DFT results

Formula & Space group & Method & Remark & Result \\
\hline
tetragonal SrTe3 & P-421m & PBEsol & - & unit cell volume (8 atoms) 250.2 Å³; volume per atom 31.28 Å³ \\
trigonal SrOsRuO6 & P312 & PBEsol & - & unit cell volume 122.4 Å³; number of formula units Z 1; volume per atom 13.60 Å³ \\
B2 NiBe & - & SCAN & - & unit cell volume 17.09 Å³; number of formula units Z 1 \\
TiZrVSe6 & R3 & rVV10 & - & unit cell volume (hexagonal axes, Z = 3) 622.5 Å³ \\
monoclinic ZrSn2PtTe8 & C2/m & r2SCAN & - & unit cell volume 781.6 Å³; number of formula units Z 2 \\
CsCl-type CoFe & - & PBEsol & - & unit cell volume (2 atoms) 21.93 Å³; volume per atom 10.96 Å³ \\
Fe2MnGa & Cmcm & r2SCAN & - & unit cell volume 607.2 Å³; number of atoms in the cell 48; volume per atom 12.65 Å³ \\
monoclinic Sr2Y2O2S3 & C2/m & r2SCAN & - & unit cell volume 404.5 Å³; number of formula units Z 2 \\
cubic LiI & - & PBE & - & unit cell volume (Z = 4) 221.2 Å³ \\
monoclinic GaAlB2Sb4 & Cm & HSE06 & - & unit cell volume (16 atoms) 367.9 Å³ \\
cubic Ti2WNi & Fm-3m & PBEsol & - & unit cell volume (Z = 4) 227.4 Å³ \\
tetragonal SmMnGe & P4/nmm & MACE-MPA-0 (machine-learned potential) & - & unit cell volume 122.8 Å³; number of atoms in the cell 6 \\
cubic WCl3 & Pm-3m & BEEF-vdW & - & unit cell volume (Z = 1) 111.2 Å³ \\
hexagonal NbC & P-6m2 & PBEsol & - & unit cell volume 22.70 Å³; number of formula units Z 1 \\
monoclinic Tm2O3 & - & r2SCAN & - & unit cell volume 388.2 Å³; number of atoms in the cell 30 \\
4H-ZnS & - & PET-MAD-S 1.6+D3(BJ) (machine-learned potential) & - & unit cell volume 154.3 Å³; number of formula units Z 4; volume per atom 19.28 Å³ \\
orthorhombic Zr3NiN & Cmcm & r2SCAN & - & unit cell volume 323.0 Å³; number of atoms in the cell 20 \\
LiMg2Ga & Fm-3m & r2SCAN & - & unit cell volume (Z = 4) 289.6 Å³ \\
rock-salt MgTe & - & r²SCAN+rVV10 & - & unit cell volume 208.1 Å³; number of formula units Z 4 \\
orthorhombic Pt15OsSe16 & Fmm2 & r2SCAN & - & unit cell volume (Z = 4) 2770 Å³ \\
cubic Xe & Fm-3m & rev-vdW-DF2 & - & unit cell volume 239.3 Å³; number of atoms in the cell 4; volume per atom 59.82 Å³ \\
tetragonal RaAgPoF & P4/nmm & HSE06 & - & unit cell volume 222.8 Å³; number of atoms in the cell 8 \\
orthorhombic CuBiSCl2 & Cmcm & MACE-MPA-0 (machine-learned potential) & - & unit cell volume 456.5 Å³; number of atoms in the cell 20 \\
tetragonal ZrCuPb2 & P4/nmm & EAM (force field) & doubtful: it relaxed to a cell whose proportions differ from the given one's by over 8% & unit cell volume 198.4 Å³; number of atoms in the cell 8 \\
monoclinic Mn4FeGe & Cm & r2SCAN & - & unit cell volume (12 atoms) 159.7 Å³ \\
tetragonal PbO & P4/nmm & HSE06 & - & unit cell volume 89.16 Å³; number of atoms in the cell 4 \\
rhombohedral HfZr3C3N & R3m & r2SCAN & - & unit cell volume (hexagonal axes) 304.6 Å³; number of formula units Z 3 \\
trigonal NbV2Au9 & P-3m1 & HSEsol & - & unit cell volume 206.2 Å³; number of atoms in the cell 12; volume per atom 17.18 Å³ \\
tetragonal PbMgO2 & P4/nmm & PBE+D3 & - & unit cell volume 117.2 Å³; number of formula units Z 2 \\
tetragonal LaScNi2Bi2 & P-4m2 & r2SCAN & - & unit cell volume (Z = 1) 136.5 Å³ \\
rhombohedral MgNi2TaO6 & R3 & r2SCAN & - & unit cell volume (hexagonal axes, 30 atoms) 304.8 Å³; volume per atom 10.16 Å³ \\
hexagonal Ti6CoS2 & P-62m & r2SCAN & - & unit cell volume 129.5 Å³; number of formula units Z 1 \\